{"compound": "RuV8", "space_group": "#139", "method": "isotropic Eliashberg theory in r²SCAN", "superconducting critical temperature T_c from the isotropic Eliashberg equations [K]": 11.3}
{"compound": "BiCu", "space_group": "#51", "lab value": "BiCu (NiAs type, P63/mmc): superconducting temperature = 1.4 K", "method": "isotropic Eliashberg theory in PBEsol", "superconducting critical temperature T_c from the isotropic Eliashberg equations [K]": 0.9}
{"compound": "Sc6O5N", "space_group": "#12", "method": "isotropic Eliashberg theory in r²SCAN", "superconducting critical temperature T_c from the isotropic Eliashberg equations [K]": 3.2}